Computed values

orthorhombic Ca₂NiPdZn (#44); r²SCAN; distance between the nearest nickel and zinc atoms 2.45 angstrom; distance between the nearest palladium and zinc atoms 2.60 angstrom; distance between the nearest calcium and nickel atoms 2.97 angstrom